According to hybrid DFT (HSE06), a random mixed crystal of Mg0.5Ca0.5CN2 (R-3m, No. 166) has a gaps to the conduction edge at other points (zone-boundary point k = (0.5, 0, 0.5)) of 5.20 eV and a gaps to the conduction edge at other points (near k = (0.46, 0, 0.84)) of 5.31 eV.